Calculated properties

Crystal  Space group  System  Functional  Result
BeMgSi2P4  I-4, #82  -  r2SCAN  electron effective mass 0.39 m₀
chalcopyrite-type NaPN2  -  hole transport  r²SCAN + spin-orbit coupling  thermopower at room temperature for a doping level of 1e+18 cm⁻³ 771 uV/K; thermopower at room temperature for a doping level of 1e+19 cm⁻³ 573 uV/K; thermopower at room temperature for a doping level of 1e+20 cm⁻³ 377 uV/K; thermopower at room temperature for a doping level of 1e+21 cm⁻³ 195 uV/K